Calculated properties

MoO₃ (R3c); r2SCAN; highest phonon frequency: 1021 cm-1; mean phonon frequency: 408 cm-1; Debye temperature of the mean phonon frequency: 782 K; widest phonon gap: 256 cm-1; zero point energy: 75.9 meV/atom; isochoric specific heat at 298 K: 0.500 J/(g K); vs expt.: MoO3 (Pnma): Debye temperature = 340 K (calorimetric, specific heat)
MgAl₃GeN₅ (P2₁); PBEsol; bulk modulus: 182 GPa
Ba₄RhAs (P2₁/c); r2SCAN; cohesive energy: 3.36 eV/atom; density: 4.45 g/cm³
Nb₅V₃S₂₀ (Cm); r²SCAN+rVV10; barrier to sliding: 3.86 meV/Å²; barrier to sliding, at the harder gap if there are two: 3.86 meV/Å²
Gd5Ir2 (C2/c); r2SCAN; magnetic moment: 0.0 μB per atom
Hf₃Ni₃Ge₂Si (P-62m); r2SCAN; lattice constant a: 6.394 Å; lattice constant c: 3.776 Å; density: 10.99 g/cm³; mean distance to the nearest neighbour: 2.520 Å; shortest distance from Ni to its first shell of neighbours: 2.435 Å; longest distance from Ni to its first shell of neighbours: 2.985 Å
HgZnTeS (R3m), (02-21) surface; r2SCAN; surface energy: 0.4 J/m²
CsRbAt₂O₆ (Pm); r2SCAN; energy above hull: 4 meV/atom; density: 6.56 g/cm³; formation energy with spin-orbit coupling: -0.870 eV/atom
Ti₃SiC (Cmcm); r2SCAN; superconducting gap: 0.071 meV; London penetration depth: 60 nm; coherence length: 730 nm; Sommerfeld coefficient with phonon enhancement: 11 mJ/(K² mol of formula units); states of both spins at Fermi level: 0.64 per eV per atom; plasma energy: 3.9 eV
BaTiV₂O₈ (P-3m1), (10-10) face, 4.8 Å slab; GW (G0W0 from r²SCAN); theoretical band gap: 2.0 eV
Co₂FeRuS₅ (R3m), non-spin-polarized; r²SCAN+rVV10; density: 5.48 g/cm³; cohesive energy: 4.52 eV/atom; states at Fermi level: 0.752 per eV per atom
LaLu₂Ag (P4mm); PBEsol; volume: 27 Å³ per atom